Pd₂PtSb₄ (space group C2/m) by DFT-r2SCAN (remark: metallic, and in good metals electrons carry most of the heat) → K/μ 2.71, compressional wave velocity 3.92 km/s, transverse sound velocity 1.95 km/s, average elastic wave velocity vm 2.19 km/s, Debye temperature (ΘD) 232 K, κ_min 0.55 W/m·K